Computed values

According to r²SCAN, SrLaB12 (Fm-3m) has a calculated band-gap energy of 0.00 eV. According to r²SCAN, Ag2HgF4 (Imma) has a volume of 16.6 A^3/atom. At the r²SCAN level, Pt1 Rh4 Ti5 (P4/mmm) shows a density of states at the Fermi level of 0.79 per eV per atom. At the r2SCAN+rVV10 with HSE06 band edges level, HfSe2 on MoTe2 (remark: this method failed a lab check: barrier for holes) shows a ΔE$_v$ (MoTe$_2$ relative to HfSe$_2$) of 0.716 eV. At the r²SCAN level, Ta2Se5 (C2/m) shows a density of 5.220 g/cm^3, an average distance from each atom to its closest neighbor of 2.414 angstrom, a unit-cell edge length a of 10.14 angstrom, a unit cell dimension b of 8.717 angstrom, a length of lattice vector c of 6.882 angstrom and a conventional-cell β of 127.7 °. According to r²SCAN, Ir2 Ni4 Pt3 (C2/m) has a Ni 3d electron count per atom (filled states) of 8.7, a centroid of the occupied Ni 3d PDOS (E$_F$ = 0) of -2.20 eV, an Ir 5d electron count per atom (filled states) of 7.9, a centroid of the occupied Ir 5d PDOS (E$_F$ = 0) of -3.59 eV, a Pt 5d electron count per atom (filled states) of 9.0 and a centroid of the occupied Pt 5d PDOS (E$_F$ = 0) of -3.81 eV. At the r2SCAN+rVV10 level, C$_{24}$H$_{18}$Cl$_2$N$_4$O$_2$ (P$\bar{1}$) shows a volume of 9.9 A^3/atom. At the r2SCAN+rVV10 with HSE06 band edges level, magnesium incorporated on the copper sublattice (Mg$_\text{Cu}$) in příbramite (CuSbSe$_2$) (Pnma) (in the growth that favours it most) shows a defect formation energy at mid-gap of 0.73 eV. According to r2SCAN+rVV10 with HSE06 band edges, a hexagonal BN (0001)/tetragonal CuGaSe$_2$ (101) stack has a ΔE$_v$ (BN relative to CuGaSe$_2$) of -1.73 eV and a ΔE$_c$ (BN relative to CuGaSe$_2$) of 2.43 eV. At the r2SCAN+rVV10 level, Br6 Cs1 Mg1 Tl1 (P312) shows a m$_e$* of 1.10 m_e. According to r²SCAN, Ba1 Mo1 O6 Se1 (P2$_1$/c) (at 300 K) has a third- to second-order force ratio F$_3$/F$_2$ in percent at classical thermal displacements of 15, a four-phonon share of heat-carrying phonon scattering in per cent of 12 and a tunnelling contribution as a percentage of thermal conductivity of 33. At the r²SCAN level, an electron trapped by its own lattice distortion in Ca1 O5 Ti2 (Pbam) shows a self-trapping energy E$_{ST}$ of 0.43 eV, a level position below the CBM of 1.00 eV and a lattice distortion energy of 0.57 eV. At the MS-PBEl level, ZrZnPb2 (P4/mmm) (at 1.5 GPa) shows a volume of 22.4 A^3/atom. According to PBEsol, N4 Sc3 Sn2 (R$\bar{3}$m) has a volume of 15.8 A^3/atom. According to r2SCAN with HSE06 band edges, a chlorine interstitial (Cl$_\text{i}$) in PbFCl-type NdOCl has a zero-phonon line (ZPL) for electron capture at q = 0 of 4.69 eV, a relaxation energy E$_{rel}$ (electron capture, initial charge 0) of 2.16 eV, an emission peak energy for radiative electron capture in charge state 0 of 2.53 eV and an emission bandwidth at 300 K for electron capture by a center of charge 0 of 0.83 eV. According to r2SCAN+rVV10, As4 Te1 Y5 (C2/m) has a d$_{NN}$(Y–As) of 2.84 angstrom and a d$_{NN}$(Y–Te) of 3.06 angstrom. At the r2SCAN+rVV10 level, amorphous Ti61Pb39 oxide (remark: a learned potential made the glass) shows an isochoric specific heat capacity from harmonic phonons at 500 K of 0.432 J g⁻¹ K⁻¹ and an isochoric specific heat capacity from harmonic phonons at 600 K of 0.445 J g⁻¹ K⁻¹. According to r2SCAN+rVV10, the Zn (0001)/Al-ended Ti$_3$AlC$_2$ (0001) (312 MAX structure) interface has a W$_{sep}$ of 1.85 J/m^2, a Young contact angle θ$_Y$ of 0 ° and an interfacial distance of 2.29 angstrom. According to HSE06, As2 Cd2 K1 Rb1 (P$\bar{3}$m1) has a calculated band-gap energy of 0.49 eV. According to HSE06, Al3 Cu2 Tb1 (P6/mmm) has a magnetic moment per atom of 1.04 Bohr magnetons per atom. According to G0W0 from r2SCAN, Al1 Au4 Cu5 (P$\bar{1}$) has a G0W0 electron lifetime at 2 eV of 14.6 fs, a λ$_{IMFP}$ of electrons at an energy of 2 eV (G0W0) of 17.7 nm, a λ$_{IMFP}$ of electrons at an energy of 5 eV (G0W0) of 3.32 nm, an inelastic lifetime τ of 2 eV holes in the G0W0 approximation of 21.7 fs and a hole λ$_{inel}$ (2 eV, G₀W₀) of 2.6 nm. According to r²SCAN, As1 Pt8 Y2 (Amm2) has a bare plasma frequency ω$_{pl}$ of 3.39 eV, a Fermi-surface rms average of v$_F$ of 4.45 ×10⁵ m/s, a ρλ of 20.5 ×10⁻¹⁶ Ω m², a smallest principal plasma frequency of 2.88 eV, a largest principal plasma frequency of 3.69 eV and a resistivity–mean free path product along the best axis of 16.9 ×10⁻¹⁶ Ω m². At the r2SCAN with HSE06 band edges level, barium incorporated on the rubidium sublattice (Ba$_\text{Rb}$) in Li14 O14 Pb3 Rb2 (Immm) (in the growth that favours it most) (remark: further charges may be stable) shows a defect formation energy at the valence band maximum (q = +1) of -1.56 eV. According to r2SCAN+rVV10, Bi1 I1 Mg1 Sr1 (R$\bar{3}$m) has an effective mass of holes in the a–b plane of 0.61 m_e. At the r²SCAN level, Ca3Fe2O5Br2 (I4/mmm) shows a Néel point of 608 K, a mean-field estimate of the ordering temperature of 1230 K, a Curie–Weiss temperature of -1230 K, a magnon bandwidth W of 138 meV and a highest magnon speed of 50 km s⁻¹. According to r2SCAN+rVV10, Fm-3m TiN(100) on R-3m Bi2Te2S(0001), fit 2 (remark: this method failed a lab check: work of separation) has a W$_{sep}$ of 0.570 J/m^2. According to r²SCAN, Al1 La2 Mg1 (P4/mmm) has an EFG tensor eigenvalue V$_{zz}$ for La of -1.73 ×10²¹ V/m², an electric field gradient asymmetry η at the lanthanum nucleus of 0.00, a La quadrupolar coupling constant C$_Q$ (absolute value) of 8.62 MHz, a highest NQR transition frequency for La of 1.85 MHz, an EFG tensor eigenvalue V$_{zz}$ for Mg of 0.62 ×10²¹ V/m² and an electric field gradient asymmetry η at the magnesium nucleus of 0.00. According to HSE06, Hf2 O8 Si1 Ti1 (P2/m) (at 9 GPa) has a calculated band-gap energy of 3.85 eV. According to HSE06, NiGaSb (F-43m) has a calculated band-gap energy of 0.00 eV. According to r²SCAN, Al2 Cu8 Zn1 (P$\bar{1}$) has a ρλ along the worst axis of 8.21 ×10⁻¹⁶ Ω m². According to r2SCAN with HSE06 band edges, terbium incorporated on the cadmium sublattice (Tb$_\text{Cd}$) in stannite-type Cu$_2$CdSnSe$_4$ (in the growth that favours it most) has a defect formation energy at the valence band maximum (q = +1) of 0.67 eV and a defect formation energy at the valence band maximum (q = 0) of 1.28 eV. According to HSE06, O6 Pt1 Sr2 Y1 (P2$_1$/c) has a max abs(m) in Pt atomic spheres of 0.40 μ_B and a max abs(m) in O atomic spheres of 0.10 μ_B.